compound & symmetry & theory & remark & result \\
\hline
Nb5GaSi2 & #140 & r2SCAN & - & crystallographic density Dx 7.47 g cm⁻³; E_hull (compound itself excluded from the hull) -26 meV per atom; atomisation energy per atom 6.20 eV atom⁻¹; N(EF) 0.28 per eV per atom \\
Mg3SnSSe3 & #8 & PBEsol & - & crystallographic density Dx 4.505 g cm⁻³; average nearest-neighbour interatomic distance 2.702 angstrom; cell length a 13.02 angstrom; lattice parameter b 3.899 angstrom; lattice constant c 6.799 angstrom; angle β between the conventional lattice vectors a and c 100.3 degrees \\
AgReO3 & #201 & r2SCAN & - & crystallographic density Dx 8.66 g cm⁻³; E_hull (compound itself excluded from the hull) 219 meV per atom; atomisation energy per atom 4.98 eV atom⁻¹; N(EF) 0.31 per eV per atom \\
ScNbC2 & #194 & r2SCAN & - & crystallographic density Dx 5.691 g cm⁻³; average nearest-neighbour interatomic distance 2.257 angstrom; cell length a 3.232 angstrom; lattice constant c 10.44 angstrom; mean separation ⟨d⟩ between carbon and its 6 closest neighbors 2.278 angstrom \\
Zn6ZrO8 & #225 & r2SCAN & - & crystallographic density Dx 6.318 g cm⁻³; average nearest-neighbour interatomic distance 2.121 angstrom; cell length a 8.631 angstrom; average nearest-neighbor distance at the 6-coordinate Zn site 2.159 angstrom \\
FeGaRh2O6 & #146 & r2SCAN+U & - & crystallographic density Dx 6.88 g cm⁻³ \\
CaCd3O4 & #44 & r2SCAN & - & crystallographic density Dx 5.90 g cm⁻³; E_hull (compound itself excluded from the hull) 67 meV per atom; atomisation energy per atom 3.77 eV atom⁻¹ \\
SnGaSiOx glass (Sn:Ga:Si = 43:36:21) & - & r2SCAN+rVV10 & a learned potential made the glass & dens. 5.122 g cm⁻³; modulus of elasticity 97.297 GPa; average coordination number of the cations 4.986; average nearest-neighbor bond length 1.934 angstrom; E_form -2.041 eV atom⁻¹ \\
HfTaRe & P4/nmm & r2SCAN & - & crystallographic density Dx 16.80 g cm⁻³; atomisation energy per atom 7.60 eV atom⁻¹; N(EF) 0.33 per eV per atom \\
Al-Hf-O-N glass (cation ratio Al:Hf = 82:18, N/(N+O) = 0.36) & - & r2SCAN+rVV10 & a learned potential made the glass & dens. 4.702 g cm⁻³; modulus of elasticity 182.216 GPa; average coordination number of the cations 4.562; average nearest-neighbor bond length 1.901 angstrom; E_form -2.570 eV atom⁻¹ \\
CuAgHgSnSe4 & #82 & r2SCAN & - & crystallographic density Dx 6.355 g cm⁻³; average nearest-neighbour interatomic distance 2.493 angstrom; cell length a 6.009 angstrom; lattice constant c 11.68 angstrom; mean separation ⟨d⟩ between copper and its 4 closest neighbors 2.403 angstrom; mean separation ⟨d⟩ between silver and its 4 closest neighbors 2.641 angstrom \\
Pb3Si5 & I-42m & r2SCAN & - & crystallographic density Dx 5.874 g cm⁻³; average nearest-neighbour interatomic distance 2.491 angstrom; cell length a 5.998 angstrom; lattice constant c 11.97 angstrom; average nearest-neighbor distance at the 4-coordinate Pb site 2.675 angstrom \\